1. cesium nitrite (space group P3₁21), Cl on the O site: DD-RSH-CAM transition level ε(+/0) measured from the VBM 2.06 eV, transition level ε(+/0) measured down from the CBM 5.64 eV
2. Ga₄GeSb₂Te (space group I-42m), vacancy on the Ga sublattice: r2SCAN+rVV10 with HSE06 band edges transition level ε(2-/3-) measured from the VBM 0.61 eV, transition level ε(2-/3-) measured down from the CBM 0.30 eV
3. CaTi2O4-type magnesium aluminate, Cr on the Mg site: HSE06 transition level ε(2+/+) measured from the VBM 0.48 eV, transition level ε(2+/+) measured down from the CBM 6.64 eV, transition level ε(+/0) measured from the VBM 3.39 eV, transition level ε(+/0) measured down from the CBM 3.72 eV, transition level ε(0/-) measured from the VBM 6.51 eV, transition level ε(0/-) measured down from the CBM 0.60 eV
4. Rb₂Hg₃S₄ (space group Ibam), antisite Hg on the S sublattice: r2SCAN+rVV10 with HSE06 band edges (remark: further charges may be stable) transition level ε(2+/0) measured from the VBM 1.53 eV, transition level ε(2+/0) measured down from the CBM 1.19 eV, transition level ε(0/2-) measured from the VBM 2.21 eV, transition level ε(0/2-) measured down from the CBM 0.51 eV, transition level ε(2-/4-) measured from the VBM 2.70 eV, transition level ε(2-/4-) measured down from the CBM 0.03 eV
5. calcium fluoride (space group Fm-3m), complex of Y on the Ca site and a vacancy on the Ca sublattice: PBE0 (remark: the host may rearrange around Y_Ca–v_Ca(+1)) transition level ε(+/0) measured from the VBM 1.67 eV
6. Ca₃AsCl₃ (space group Pm-3m), C on the As site: HSE06 transition level ε(+/0) measured from the VBM 0.35 eV, transition level ε(+/0) measured down from the CBM 2.38 eV, transition level ε(0/-) measured from the VBM 1.16 eV, transition level ε(0/-) measured down from the CBM 1.57 eV
7. tin telluride (space group Pnma), In on the Sn site: DD-RSH-CAM transition level ε(0/-) measured from the VBM 0.00 eV, transition level ε(0/-) measured down from the CBM 0.35 eV
8. SrCa₂O₃ (space group P-3m1), Li on the Sr site: DD-RSH-CAM (remark: further charges may be stable) transition level ε(0/-) measured from the VBM 1.84 eV, transition level ε(0/-) measured down from the CBM 4.82 eV